Calculated properties

Task: estimate the r2SCAN result for SrMgAlNbO6 [F-43m, no. 216].
Answer: unit-cell volume (Z = 4) 453.0 Å³ and volume per atom 11.32 Å³

Q: What does SevenNet-l3i5+D3(BJ) (machine-learned potential) give for Sr2LuBiO6 [Fm-3m, no. 225]?
A: The unit-cell volume (Z = 4) is 600.1 Å³.

Task: estimate the PBEsol result for HfScPdAu3 [Imm2, no. 44].
Answer: unit-cell volume (Z = 4) 419.9 Å³ and volume per atom 17.49 Å³

Q: What does r2SCAN give for Mg2Ni9P3 [C2/c, no. 15]?
A: The unit-cell volume is 639.0 Å³ and the number of atoms in the cell is 56.

Task: estimate the rVV10 result for Mg2TeS [Cm, no. 8].
Answer: unit-cell volume 222.4 Å³ and number of formula units Z 2

Q: What does PBE give for Pb2CSn [P3m1, no. 156]?
A: The unit-cell volume (4 atoms) is 106.9 Å³ and the volume per atom is 26.73 Å³.

Q: What does PBEsol give for MgLa2C2 [I4/mmm, no. 139]?
A: The unit-cell volume (10 atoms) is 205.7 Å³ and the volume per atom is 20.57 Å³.

Task: estimate the r2SCAN result for Ag2AuGe2Si3P6 [Cm, no. 8].
Answer: unit-cell volume (28 atoms) 565.9 Å³ and volume per atom 20.21 Å³